First-principles data

Y$_{3}$C$_{5}$ (P4/mmm) | r2SCAN | real part ε$_{1}$ of the complex permittivity for 633 nm light: 0.08 | imaginary permittivity ε″ at 633 nm: 8.6
FeB-type thorium monosilicide | vdW-DF-cx | formation energy from the elements: -0.72 eV per atom [observed: formation enthalpy -128 kJ/mol, or -0.6633 eV/atom (orthorhombic, 298 K)]
Nb2GaC (R3m) | r2SCAN | interband contribution to ε$_{2}$ at 3 eV: 18 | interband contribution to ε$_{2}$ at 5 eV: 13
PtIn$_{5}$ (I4/mcm) | r2SCAN | volume-specific absorption cross-section σ$_{abs}$/V of a small sphere in H₂O (400–700 nm): 8.2 μm²/μm³ | volume-specific absorption cross-section σ$_{abs}$/V of a small sphere in H₂O (700–1350 nm): 2.1 μm²/μm³